Simulation summary

Q: What does MACE-MPA-0 (machine-learned potential) give for ZrSiC₂ (space group R3m)?
A: The lowest zone-center optical phonon frequency (negative if imaginary) is 38.43 cm⁻¹.

Task: estimate the EAM (force field) result for TiAgCu₂ (space group I4̄m2) (remark: doubtful: it relaxed to a cell whose proportions differ from the given one's by over 8%).
Answer: lowest zone-center optical phonon frequency (negative if imaginary) 127.5 cm⁻¹

Q: What does r²SCAN give for Y₄Se₃S₃ (space group R32)?
A: The formation energy per atom is -2.27 eV per atom.

Q: What does HSE give for KTl2LuF6 (space group Fm-3m)?
A: The calculated energy gap is 5.98 eV.